## bixbyite yttrium oxide, C–vacancy pair moving on the O sublattice, q = 0
HSE06 results
barrier to long-range migration in three dimensions: 2.56 eV
highest transition-state energy among solute hops: 2.39 eV